formula  symmetry  method  result
intermetallic InGaBi2  P-4m2  r²SCAN+rVV10  volume of the conventional unit cell 138.5 Å³; number of formula units Z 1
Sr2SeBr2  R-3m  r²SCAN+rVV10  volume of the conventional unit cell (hexagonal axes) 509.1 Å³; number of atoms in the cell 15
CdHg8PbTl2Rb4S16  P1  r²SCAN+rVV10  volume of the conventional unit cell (Z = 1) 932.2 Å³; volume per atom 29.13 Å³
intermetallic Ca2In  Pnma  r2SCAN  volume of the conventional unit cell 387.0 Å³; number of formula units Z 4
R-Nb2O5  -  MACE-MPA-0+D3(BJ) (machine-learned potential)  volume of the conventional unit cell 202.9 Å³; number of atoms in the cell 14; volume per atom 14.49 Å³
Ba2RbSbS5  I4/mcm  r2SCAN  volume of the conventional unit cell (36 atoms) 1088 Å³; volume per atom 30.22 Å³
NiCuRu  P3m1  PBEsol  volume of the conventional unit cell 35.69 Å³; number of formula units Z 1
Y3Ni2Ge4  C2/m  r2SCAN  volume of the conventional unit cell 337.5 Å³; number of atoms in the cell 18; volume per atom 18.75 Å³
hafnium zirconium copper phosphide HfZrCuP  P2_1/m  MACE-MPA-0 (machine-learned potential)  volume of the conventional unit cell (Z = 2) 133.3 Å³
Pt3Se4Te2  P3m1  rVV10  volume of the conventional unit cell 208.9 Å³; number of formula units Z 1
tetragonal YOF  P4/nmm  HSE06  volume of the conventional unit cell 80.04 Å³; number of atoms in the cell 6
Zr2WGe2  P4/mbm  r2SCAN  volume of the conventional unit cell 177.5 Å³; number of atoms in the cell 10